Computed values

With DFT-HSE06, we obtain for rhombohedral Cu2TeBr6 (space group R-3) a theoretical band gap of 2.23 eV. With HSE03, we obtain for Mg2Si (space group Fm-3m) (+1.5% uniaxial strain along [001]) a theoretical band gap of 0.41 eV. In experiments on unstrained Mg2Si (antifluorite, Fm-3m), the band gap is 0.77 eV (0 K, indirect). Calculations on trigonal Al2InN3 (space group P-3m1) with PBE0@PBE yield a theoretical band gap of 4.52 eV. With DD-r2SCANH with spin-orbit coupling, we obtain for layered perovskite ZnK2F4 a theoretical band gap of 10.65 eV. With HSEsol, we obtain for rocksalt BaTe (+0.75% [110] uniaxial strain) a theoretical band gap of 2.18 eV. Calculations on tetragonal perovskite TiPbO3 ((001) biaxial strain, ε = -1%) with DFT-HSE06 yield a theoretical band gap of 2.97 eV. With DFT-HSE06, we obtain for delafossite CuAlO2 (space group R-3m) a theoretical band gap of 3.50 eV. With DFT-HSE06, we obtain for monoclinic TiZnAg2O4 (space group C2/m) a theoretical band gap of 2.37 eV. With DFT-HSE06, we obtain for Bi2GeTeSe3 (space group R3m) a theoretical band gap of 1.15 eV. With DFT-r2SCAN, we obtain for Os3Sb2As4 (space group P21) a theoretical band gap of 0.62 eV. Calculations on orthorhombic SnPtS (space group Pca21) with DFT-HSE06 yield a theoretical band gap of 0.94 eV. Calculations on BAl2P2As (space group I-4m2) with HSE06@PBE yield a theoretical band gap of 1.43 eV. Calculations on rocksalt LiCl ((110) biaxial strain, ε = -1.5%) with HSE06@PBE yield a theoretical band gap of 7.81 eV. When unstrained LiCl (rock salt, Fm-3m) is measured, the band gap is 9.4 eV (mostly low-temperature values). Calculations on BaPd2CSe (space group P4mm) (+2% biaxial strain in the (100) plane) with DFT-PBE yield a theoretical band gap of 0.00 eV. With DFT-PBEsol, we obtain for orthorhombic InTl5Sr2 (space group Amm2) a theoretical band gap of 0.00 eV. With r2SCAN+D4, we obtain for monoclinic NO3I (space group P21) a theoretical band gap of 2.09 eV. Calculations on cubic NiYSb (space group F-43m) ((001) biaxial strain, ε = +3.6%) with WC (remark: doubtful: the gap is so narrow that the bands may be crossed or inverted) yield a theoretical band gap of 0.07 eV. With DFT-HSE06, we obtain for CsAu3S2 (space group Cmcm) a theoretical band gap of 2.89 eV. With HSE06@PBE, we obtain for tetragonal SrC2 (space group I4/mmm) a theoretical band gap of 2.91 eV. Calculations on rocksalt BaO with SCAN yield a theoretical band gap of 2.27 eV. As measured, it has a band gap of 4.0 eV (rocksalt). Calculations on rhombohedral SnP2Se6 (space group R3) with an optimally tuned hybrid with spin-orbit coupling yield a theoretical band gap of 1.56 eV. Calculations on zinc-blende CdSe (space group F-43m) with GW (G0W0 from PBE) yield a theoretical band gap of 1.28 eV. Measurements on it find a band gap of 1.7 eV (sphalerite, 300 K, direct). Calculations on monoclinic Al3GaAs4 (space group Cm) with AM05 yield a theoretical band gap of 1.39 eV. In the lab, Ga0.25Al0.75As (alloy, F-43m) shows a band gap of 2.0 eV (300 K, indirect, Schottky barrier photoresponse). With DFT-r2SCAN, we obtain for cubic NiRbF3 (space group Pm-3m) a theoretical band gap of 3.14 eV.